Calculated properties

Ag4 In1 Li3 (Im-3m) by r2SCAN → D_calc 6.97 g/cm3, energy above the convex hull of competing phases 37 meV atom⁻¹, cohesive energy 2.51 eV/atom, DOS at the Fermi level 0.26 per eV per atom
In1 Na1 Se2 (R-3m), -2.4% biaxial strain in the (0001) plane by PBE → calculated bandgap energy 0.98 eV